With r²SCAN, we obtain for Zn4S3Se (P3m1, #156) a unit cell volume of 162.8 Å³ and a number of formula units Z of 1.
Calculations on Ta2Al3 (P4/m) with PBEsol yield a unit cell volume (10 atoms) of 160.6 Å³ and a volume per atom of 16.06 Å³.
With r²SCAN, we obtain for SnGeSiO6 (P2, #3) a unit cell volume (9 atoms) of 155.2 Å³.
Calculations on Na3In3TeS8 (R-3m, #166) with r²SCAN yield a unit cell volume (hexagonal axes, Z = 3) of 1014 Å³.
Calculations on CaCd2 (P63/mmc) with r²SCAN yield a unit cell volume of 298.7 Å³, a number of formula units Z of 4 and a volume per atom of 24.89 Å³.
With r2SCAN+D3(BJ), we obtain for PtTaS2Te2 (P3m1, #156) a unit cell volume of 138.2 Å³ and a number of atoms in the cell of 6.
Calculations on selenium (Se) (Pm-3m, #221) with PBEsol yield a unit cell volume (1 atom) of 21.56 Å³.
Calculations on Mg2Zn2SSe3 (P3m1, #156) with PBEsol yield a unit cell volume of 186.7 Å³, a number of formula units Z of 1 and a volume per atom of 23.34 Å³.
Calculations on Ta5Co24 (I-43m, #217) with r²SCAN yield a unit cell volume (Z = 2) of 687.3 Å³.
With r2SCAN+rVV10, we obtain for K2YNi4Ge4 (I4/mmm, #139) a unit cell volume of 477.0 Å³ and a number of atoms in the cell of 22.
With r2SCAN+rVV10, we obtain for In2SnO4 (Pc, #7) a unit cell volume (56 atoms) of 833.3 Å³.
With PBE, we obtain for Li2AuNiO4 (I-4m2, #119) a unit cell volume (Z = 2) of 157.7 Å³.
With r²SCAN, we obtain for Li11Ge2Si2 (C2/m, #12) a unit cell volume of 439.2 Å³ and a number of atoms in the cell of 30.
Calculations on B2 NiHf with LDA yield a unit cell volume (Z = 1) of 30.00 Å³.
Calculations on β-H2CdO2 with SevenNet-0+D3(BJ) (machine-learned potential) yield a unit cell volume of 50.60 Å³, a number of atoms in the cell of 5 and a volume per atom of 10.12 Å³.
With r²SCAN, we obtain for YZn2In (Fm-3m, #225) a unit cell volume (Z = 4) of 318.4 Å³.